Calculated properties

At the r²SCAN level, InTaSe₂ (P6̄m2) shows a reflectance at a wavelength of 450 nm of 45 %, a reflectance at a wavelength of 550 nm of 34 %, a reflectance at a wavelength of 633 nm of 33 % and a reflectance at a wavelength of 650 nm of 34 %.

According to r²SCAN, MgCuZn (P4̄m2) has a reflectance at a wavelength of 450 nm of 66 %, a reflectance at a wavelength of 550 nm of 69 %, a reflectance at a wavelength of 633 nm of 76 % and a reflectance at a wavelength of 650 nm of 77 %.